Task: estimate the r2SCAN+rVV10 result for CuCl(100) with a SrTe(100) overlayer.
Answer: ideal work of separation 0.58 J/m^2, closest atomic contact across the interface 2.45 Å and dipole potential step across the interface -1.00 eV